SrW2O6 (space group C2/m, #12), under biaxial strain of -0.5% in the (001) plane
functional: DFT-HSE06
computed minimum direct band gap: 2.613 eV
strain energy per atom: 0.721 meV/atom
average in-plane stress (tensile positive): -1.589 GPa

Cu2InGaO4 (space group Pmma, #51)
functional: DFT-HSE06
computed minimum direct band gap: 2.016 eV

BiSF (space group P3m1, #156), free-standing 2D crystal, N = 3 layers
functional: HSE12
computed minimum direct band gap: 1.164 eV

SnGaSiN3 (space group Cc)
functional: AM05
computed minimum direct band gap: 2.147 eV

SnMoS4 (space group R3m, #160)
functional: HISS
computed minimum direct band gap: 1.330 eV

Pb2SBr2 (space group R-3m, #166)
functional: r2SCAN+rVV10
computed minimum direct band gap: 1.742 eV

MgTiRhAl (space group F-43m)
functional: TPSSh
computed minimum direct band gap: 1.804 eV

2H-tungsten diselenide, strained +3.38% in shear between [11-20] and [1-100]
functional: GFN1-xTB (tight binding)
computed minimum direct band gap: 1.955 eV
experiment: unstrained WSe2 (2H, P63/mmc): smallest direct gap = 1.71 eV (77 K, A exciton transition energy, exciton binding not added)

SrO (space group P63mc), on the lattice of BaO
functional: CAM-B3LYP
computed minimum direct band gap: 6.428 eV
experiment: unstrained SrO (phase not stated): smallest direct gap = 5.79 eV (2 K, at X)

Cd2SSe (space group P-4m2)
functional: rSCAN
computed minimum direct band gap: 1.176 eV

Na2O (space group Fd-3m), -2% biaxial strain in the (111) plane
functional: DFT-PBEsol
computed minimum direct band gap: 1.347 eV

Sc3AsS2Se4 (space group Cm, #8)
functional: HSE06+D3(BJ)
computed minimum direct band gap: 1.556 eV
directionally averaged hole effective mass (harmonic mean): 0.617 mₑ